First-principles data

At the r²SCAN+rVV10 level, Al (001) on top of wurtzite-structured GaN (11−20) (remark: this method failed its lab check) shows a work of separation of 2.17 J/m², a work of adhesion (at most twice the metal's surface energy) of 2.17 J/m² and a contact angle of 36 degrees. According to r²SCAN+rVV10, TiAlN<sub>2</sub> (001) [rock salt (100)]/Bi<sub>2</sub>O<sub>2</sub>Se (103) (remark: this method failed a lab check: work of separation) has a work of separation of 1.94 J/m². According to r²SCAN+rVV10, Au (111)/InGaO<sub>3</sub> (0001) (remark: this method failed a lab check: work of separation) has a work of separation of 0.62 J/m². According to r²SCAN+rVV10, ScAl<sub>3</sub> (100)/KF (100) (remark: this method failed a lab check: work of separation) has a work of separation of 0.47 J/m². According to r²SCAN+rVV10, Ti<sub>2</sub>AlC (0001)/HfIr<sub>3</sub> (110) has a work of separation of 5.77 J/m², a shortest distance across of 2.37 Å and a contact potential of 0.08 eV. At the r²SCAN+rVV10 level, Pt<sub>3</sub>Si (110)/tetragonal YSi<sub>2</sub> (001) shows a work of separation of 3.75 J/m², a shortest distance across of 2.31 Å and a contact potential of 0.94 eV. At the r²SCAN+rVV10 level, Pnma Sb2Se3(100) on I-42d CaGeN2(001) shows a work of separation of 0.754 J/m², a shortest distance across of 1.87 Å and an interface dipole of 0.663 eV. According to r²SCAN+rVV10, Ag<sub>3</sub>Sn (100)/CoB (001) has a work of separation of 2.72 J/m², a shortest distance across of 2.49 Å and a contact potential of -0.35 eV. At the r²SCAN+rVV10 level, F-43m AlAs(110) on C2/m Ga2O3(100) shows a work of separation of 0.832 J/m², a shortest distance across of 1.82 Å and an interface dipole of 0.577 eV. According to r²SCAN+rVV10, rhombohedral Al<sub>2</sub>O<sub>3</sub> (01-12)/Ge<sub>2</sub>ON<sub>2</sub> (010) has a work of separation of 2.09 J/m², a shortest distance across of 1.85 Å and an interface dipole of -0.736 eV. At the r²SCAN+rVV10 level, Cmce Ga(100) on Fm-3m NaI(100) (remark: this method failed a lab check: work of separation) shows a work of separation of 0.26 J/m². At the r²SCAN+rVV10 level, Ti<sub>2</sub>O<sub>3</sub> (01-12)/BaAg<sub>5</sub> (11-21) shows a work of separation of 1.18 J/m², a shortest distance across of 2.57 Å and a contact potential of -0.399 eV. According to r²SCAN+rVV10, MgCu<sub>2</sub> (100)/TiN (100) has a work of separation of 1.87 J/m², a shortest distance across of 1.89 Å and a contact potential of 1.47 eV. At the r²SCAN+rVV10 level, Ag (111)/CuAu<sub>3</sub> (111) shows a work of separation of 2.50 J/m², a shortest distance across of 2.84 Å and a contact potential of -0.558 eV. At the r²SCAN+rVV10 level, ThRh<sub>3</sub> (100)/CaS (100) (remark: this method failed a lab check: work of separation) shows a work of separation of 1.99 J/m². At the r²SCAN+rVV10 level, C2/m CuAl(10-1) on F-43m ZnS(110) (remark: this method failed a lab check: work of separation) shows a work of separation of 0.964 J/m². According to r²SCAN+rVV10, CrSb (10-11)/TiC (100) has a work of separation of 1.99 J/m², a shortest distance across of 2.07 Å and a contact potential of 0.162 eV. At the r²SCAN+rVV10 level, Bi<sub>3</sub>Se<sub>4</sub> (0001)/Cu (100), fit 3 shows a work of separation of 1.52 J/m², a shortest distance across of 2.32 Å and a contact potential of -0.0300 eV. At the r²SCAN+rVV10 level, Pt (100)/Ta<sub>3</sub>N<sub>5</sub> (001), fit 3 (remark: this method failed a lab check: work of separation) shows a work of separation of 2.53 J/m². At the r²SCAN+rVV10 level, Fd-3m La2Hf2O7(110) on P-4m2 CdZnTe2(100) [zincblende (110)] shows a work of separation of 0.49 J/m², a shortest distance across of 1.91 Å and an interface dipole of -1.22 eV. According to r²SCAN+rVV10, P63/mmc LiO(0001) on R-3 CaSnO3(0001) has a work of separation of 1.86 J/m², a shortest distance across of 2.15 Å and an interface dipole of 0.166 eV. At the r²SCAN+rVV10 level, R-3 NaBiO3(0001) on P-3m1 CaMg2As2(0001) shows a work of separation of 2.35 J/m², a shortest distance across of 1.76 Å and an interface dipole of 0.528 eV. According to r²SCAN+rVV10, Fm-3m SrO(100) on F-43m ZnS(110) has a work of separation of 0.746 J/m², a shortest distance across of 1.97 Å and an interface dipole of -2.34 eV. According to r²SCAN+rVV10, Cu(111) on B-ended ScB2(0001) (aluminium diboride structure) has a work of separation of 4.26 J/m², a work of adhesion (at most twice the metal's surface energy) of 3.71 J/m², a contact angle of 0 degrees and a spacing of 1.77 Å. According to r²SCAN+rVV10, CaMg<sub>2</sub>Sb<sub>2</sub> (0001)/CdSiAs<sub>2</sub> (110) has a work of separation of 0.68 J/m², a shortest distance across of 2.52 Å and an interface dipole of -0.97 eV. According to r²SCAN+rVV10, P4/mbm V3B2(100) on F-43m AlSb(110) (remark: this method failed a lab check: work of separation) has a work of separation of 2.94 J/m². According to r²SCAN+rVV10, CuGaS<sub>2</sub> (101)/OsP<sub>2</sub> (010), fit 2 has a work of separation of 0.984 J/m², a shortest distance across of 2.12 Å and an interface dipole of -0.159 eV. According to r²SCAN+rVV10, Pm-3m YZn(111) on P63/mmc WSe2(0001) (remark: this method failed a lab check: work of separation) has a work of separation of 0.90 J/m². At the r²SCAN+rVV10 level, Ta<sub>5</sub>Ge<sub>3</sub> (110)/Ti (0001) shows a work of separation of 4.76 J/m², a shortest distance across of 2.65 Å and a contact potential of -0.58 eV. At the r²SCAN+rVV10 level, hexagonal BN (0001)/LiNbO<sub>2</sub> (0001) shows a work of separation of 0.404 J/m², a shortest distance across of 2.38 Å and an interface dipole of -0.217 eV. At the r²SCAN+rVV10 level, Hf<sub>2</sub>S (0001)/V<sub>2</sub>AlC (0001) shows a work of separation of 4.41 J/m², a shortest distance across of 2.62 Å and a contact potential of -0.37 eV. According to r²SCAN+rVV10, Sb<sub>2</sub>Te<sub>3</sub> (0001)/Sr<sub>3</sub>V<sub>2</sub>O<sub>8</sub> (0001) has a work of separation of 0.295 J/m², a shortest distance across of 3.38 Å and an interface dipole of 0.581 eV.